Simulation summary

We ran r²SCAN+rVV10 on cubic Tl2AgIrCl6 in Fm-3m and found that its highest NQR line (Cl) is 20.5 MHz.